Calculated properties

G0W0 from r²SCAN, with spin-orbit coupling where it matters, at 300 K run on V₂O₅ (space group P4/nmm) finished: conduction-band density of states mass from G₀W₀ = 4.47 m_0